{"compound": "Na2PtTeO6", "space_group": "P-31c", "method": "DFT (r2SCAN)", "computed minimum vertical gap between the valence and conduction bands [eV]": 2.69, "computed energy gap including spin-orbit interaction [eV]": 2.58}
{"compound": "InGaP (25% In)–In0.4375Al0.5Ga0.0625P heterointerface grown on In0.25Ga0.75P(001)", "method": "HSE06+SOC", "valence band offset Ev(In0.25Ga0.75P) − Ev(In0.4375Al0.5Ga0.0625P) [eV]": 0.220, "computed band gap of In0.25Ga0.75P [eV]": 2.181, "computed band gap of In0.4375Al0.5Ga0.0625P [eV]": 2.140}